Calculated properties

Formula; Method; Remark; Result; lab value
R-3m B6O(0001)/P2/c InNbO4(010) interface; r2SCAN+rVV10; -; "work of separation per unit area 3.33 J/m2; shortest nearest-neighbor distance across the interface 1.41 Å; dipole-induced potential shift at the interface 1.15 eV"; -
P-3m1 MgBr2(0001)/Cmcm BaPdS2(010) interface; r2SCAN+rVV10; -; "work of separation per unit area 0.244 J/m2; shortest nearest-neighbor distance across the interface 3.35 Å; dipole-induced potential shift at the interface -0.00737 eV"; -
I41/amd ZrSiO4(100) on P42/mnm TiO2(110); r2SCAN+rVV10; -; "work of separation per unit area 0.69 J/m2; shortest nearest-neighbor distance across the interface 2.10 Å; dipole-induced potential shift at the interface -0.56 eV"; -
Pm-3m PrMg(100)/Pmn21 Cu2MgSiS4(010) interface; r2SCAN+rVV10; this method failed a lab check: work of separation; work of separation per unit area 1.69 J/m2; -
Fm-3m TiC(100)/P21/c LaVO4(011) interface; r2SCAN+rVV10; this method failed a lab check: work of separation; work of separation per unit area 0.69 J/m2; -
Amm2 BaTiO3(010)/P213 RuSi(110) interface; r2SCAN+rVV10; -; "work of separation per unit area 1.77 J/m2; shortest nearest-neighbor distance across the interface 1.66 Å; dipole-induced potential shift at the interface -1.44 eV"; -
Fm-3m Ir(110)/P4/mmm TiAl(110) interface; r2SCAN+rVV10; -; "work of separation per unit area 5.74 J/m2; shortest nearest-neighbor distance across the interface 2.36 Å; contact potential difference Φ(Ir) − Φ(TiAl) 0.843 eV"; -
P213 CoSi(110)/Fm-3m PbS(100) interface, coincidence cell 2; r2SCAN+rVV10; this method failed a lab check: work of separation; work of separation per unit area 0.929 J/m2; -
P-6m2 TaN(10-10)/Fm-3m GeTe(100) interface; r2SCAN+rVV10; this method failed a lab check: work of separation; work of separation per unit area 0.95 J/m2; -
Pnnm Bi2O2S(110) on R-3m KLaS2(0001); r2SCAN+rVV10; -; "work of separation per unit area 0.688 J/m2; shortest nearest-neighbor distance across the interface 2.50 Å; dipole-induced potential shift at the interface 1.88 eV"; -
P-6m2 MoP(10-11)/Fm-3m TmN(100) interface; r2SCAN+rVV10; this method failed a lab check: work of separation; work of separation per unit area 1.67 J/m2; -
P-6m2 TaN(10-10)/R32 Ni3Se2(10-11) interface, coincidence cell 2; r2SCAN+rVV10; -; "work of separation per unit area 1.18 J/m2; shortest nearest-neighbor distance across the interface 2.00 Å; contact potential difference Φ(TaN) − Φ(Ni3Se2) 0.764 eV"; -
I4/mmm In(001)/Fm-3m Co2MnSi(110) interface, coincidence cell 2; r2SCAN+rVV10; -; "work of separation per unit area 1.97 J/m2; shortest nearest-neighbor distance across the interface 2.56 Å; contact potential difference Φ(In) − Φ(Co2MnSi) -0.720 eV"; -
Fm-3m ScN(100)/Fd-3m Y2Ti2O7(100) interface; r2SCAN+rVV10; -; "work of separation per unit area 0.743 J/m2; shortest nearest-neighbor distance across the interface 1.97 Å; dipole-induced potential shift at the interface -0.513 eV"; -
F-43m BP(110)/P-3m1 CaMg2Bi2(0001) interface; r2SCAN+rVV10; -; "work of separation per unit area 0.69 J/m2; shortest nearest-neighbor distance across the interface 2.29 Å; dipole-induced potential shift at the interface 1.82 eV"; -
C2/m Ni3Sn4(001)/I41/amd Sn(100) interface; r2SCAN+rVV10; -; "work of separation per unit area 1.39 J/m2; shortest nearest-neighbor distance across the interface 2.61 Å; contact potential difference Φ(Ni3Sn4) − Φ(Sn) 0.36 eV"; -
Pnma SrSnO3(010)/P4/nmm PbClF(001) interface; r2SCAN+rVV10; -; "work of separation per unit area 0.82 J/m2; shortest nearest-neighbor distance across the interface 2.49 Å; dipole-induced potential shift at the interface -2.09 eV"; -
Fm-3m Au(111) on R-3m Bi2Te2S(0001); r2SCAN+rVV10; this method failed a lab check: work of separation; work of separation per unit area 0.659 J/m2; -
Pm-3m LuMg(100)/Cmcm ZrSi2(010) interface; r2SCAN+rVV10; -; "work of separation per unit area 4.19 J/m2; shortest nearest-neighbor distance across the interface 2.87 Å; contact potential difference Φ(LuMg) − Φ(ZrSi2) -2.22 eV"; -
Cmcm V2B3(010)/P4/ncc Sr3SiO5(101) interface; r2SCAN+rVV10; this method failed a lab check: work of separation; work of separation per unit area 1.86 J/m2; -
Pnma YF3(010)/P4/nmm BaHfN2(001) interface; r2SCAN+rVV10; -; "work of separation per unit area 0.39 J/m2; shortest nearest-neighbor distance across the interface 2.80 Å; dipole-induced potential shift at the interface 0.27 eV"; -
P4/nmm BaHCl(001)/Pnma LaBO3(101) interface; r2SCAN+rVV10; -; "work of separation per unit area 0.42 J/m2; shortest nearest-neighbor distance across the interface 2.74 Å; dipole-induced potential shift at the interface 0.75 eV"; -
P-421m BaS3(100) on P42/mnm SnO2(110), fit 2; r2SCAN+rVV10; -; "work of separation per unit area 1.44 J/m2; shortest nearest-neighbor distance across the interface 2.51 Å; dipole-induced potential shift at the interface -1.20 eV"; -
I41/amd Zr9S2(001)/I4/mcm RbN3(001) interface; r2SCAN+rVV10; this method failed a lab check: work of separation; work of separation per unit area 2.20 J/m2; -
R-3c AlF3(11-20)/Pbcn MgNb2O6(010) interface, coincidence cell 2; r2SCAN+rVV10; -; "work of separation per unit area 1.28 J/m2; shortest nearest-neighbor distance across the interface 1.89 Å; dipole-induced potential shift at the interface 3.07 eV"; -
Co(0001) on TiC(001) (rock salt structure); r2SCAN+rVV10; -; "interface separation energy 3.33 J/m2; min(W_sep, 2γ_metal) 3.33 J/m2; equilibrium wetting angle θeq 72.2 °; interlayer distance at the interface 1.78 Å"; Co on TiC: work of adhesion 3.64 J/m² (liquid metal (wetting), wetting experiments)
P42/mnm SnO2(101) on R-3m MgB9N(0001); r2SCAN+rVV10; -; "work of separation per unit area 2.90 J/m2; shortest nearest-neighbor distance across the interface 1.41 Å; dipole-induced potential shift at the interface 0.970 eV"; -
P63/mmc Co(0001)/Pm-3m Ti3InN(100) interface; r2SCAN+rVV10; -; "work of separation per unit area 3.74 J/m2; shortest nearest-neighbor distance across the interface 2.03 Å; contact potential difference Φ(Co) − Φ(Ti3InN) 1.44 eV"; -
I4/mcm Ir3Si(101)/Fddd TiSi2(001) interface; r2SCAN+rVV10; -; "work of separation per unit area 5.02 J/m2; shortest nearest-neighbor distance across the interface 2.31 Å; contact potential difference Φ(Ir3Si) − Φ(TiSi2) 1.48 eV"; -
Re(0001) on Nb2O5(110) (B-type pentoxide structure); r2SCAN+rVV10; this method failed a lab check: a work of adhesion's change between two substrates; "interface separation energy 1.59 J/m2; min(W_sep, 2γ_metal) 1.59 J/m2; equilibrium wetting angle θeq 120 °"; -
Fm-3m ScN(100) on P42/nmc HfO2(001); r2SCAN+rVV10; -; "work of separation per unit area 1.87 J/m2; shortest nearest-neighbor distance across the interface 2.05 Å; dipole-induced potential shift at the interface -1.81 eV"; -
P4/nmm BiOI(001) on P-421m BaTe3(100), fit 2; r2SCAN+rVV10; -; "work of separation per unit area 0.189 J/m2; shortest nearest-neighbor distance across the interface 3.60 Å; dipole-induced potential shift at the interface -0.125 eV"; -